PBEsol predicts that Pd4InSi [Pnma] has a volume of the conventional unit cell (24 atoms) of 368.2 Å³. PET-OMat-S (machine-learned potential) gives ZnCdIn2Ga2Se4Te4 [C2] a unit cell volume (28 atoms) of 878.8 Å³ and a volume per atom of 31.39 Å³. r²SCAN+rVV10 predicts that Hf3P2S3 [P3m1] has a unit cell volume of 658.6 Å³ and a number of atoms in the cell of 32. r²SCAN+rVV10 gives HgS [P63mc] a volume of the conventional unit cell (16 atoms) of 409.8 Å³. r2SCAN predicts that Sc4Au2ZnAl [R-3m] has a unit cell volume (hexagonal axes, Z = 3) of 461.4 Å³ and a volume per atom of 19.23 Å³. AM05 predicts that wurtzite CdS has a volume of the unit cell (Z = 2) of 100.4 Å³. r2SCAN predicts that Mn2Al5 [Cmcm] has a unit cell volume (Z = 4) of 410.5 Å³. HSE06 predicts that CrIr2Ni9 [P4/mmm] (remark: doubtful) has a volume of the conventional unit cell (12 atoms) of 143.7 Å³ and a volume per atom of 11.97 Å³. PET-OMat-S (machine-learned potential) gives Co3PdNi2 [P4/mmm] a volume of the unit cell (Z = 1) of 70.14 Å³. HISS predicts that WPtCd [P4/nmm] has a cell volume of 100.0 Å³ and a number of formula units Z of 2. PBEsol predicts that B3 MgO has a unit cell volume of 95.56 Å³ and a number of formula units Z of 4. LAK predicts that HfSi [Cmmm] has a volume of the unit cell (4 atoms) of 71.66 Å³.